compound	theory	work of separation [J m-2]	minimum atom–atom distance between film and substrate [Å]	interface dipole [eV]
film of hexagonal CuScO2 (11-20) on trigonal BaSb2O6 (10-12)	r2SCAN+rVV10	1.46	1.94	-0.34